Ca4GeN4 in P2_1/c, no. 14 | r²SCAN | ionisation energy of a hydrogen-like donor: 28.4 meV | orbit radius of a donor electron in the hydrogenic model: 16.7 Å | static dielectric constant for point-charge screening: 15.0
SrHOBr in P6_3mc, no. 186 | HSEsol+SOC | Θ_D (elastic): 249.6 K
magnesium cadmium telluride MgCdTe2 in R3m, no. 160, hole transport | HSE06 with spin–orbit coupling | peak relaxation-time-normalized power factor at 300 K: 6.5 ×10¹⁰ W/(m K² s) | peak relaxation-time-normalized power factor at 600 K: 18 ×10¹⁰ W/(m K² s) | peak relaxation-time-normalized power factor at 900 K: 30 ×10¹⁰ W/(m K² s)
RbGaSbH in P3m1, (11-20) surface, 8.7 Å film | HSE06 | calculated direct gap E_g,dir: 2.261 eV
Ca5Ag in C2/m | vdW-DF3-opt2 | formation energy per atom: -0.1 eV per atom
intermetallic SrRuSn2 in P2_1/m, no. 11 | r²SCAN | electron occupation of the 4d subshell per ruthenium atom: 7.7 | Ru 4d-band center vs. E_F (occupied states): -1.87 eV | electron occupation of the 5s subshell per tin atom: 1.5 | Sn 5s-band center vs. E_F (occupied states): -7.53 eV | electron occupation of the 5p subshell per tin atom: 2.9 | Sn 5p-band center vs. E_F (occupied states): -2.56 eV
Mn2GaC MAX phase in P63/mmc, (10-10) surface | r²SCAN | adsorption energy of the undissociated N2 molecule with the r²SCAN meta-GGA: -0.09 eV
Na2HfSi2O7 in P-1, no. 2 | r²SCAN shifted to the HSE06 gap | photon energy at which the direct absorption coefficient reaches 1 μm⁻¹: 7.24 eV | calculated optical absorption onset relative to E_g: 0.77 eV | photon energy at which the direct absorption coefficient reaches 10 μm⁻¹: 7.70 eV | optical absorption coefficient for vertical transitions at a wavelength of 589 nm: 0.00 per μm | η_max of an ideal 0.5 μm thick solar cell (direct transitions only): 0.0 %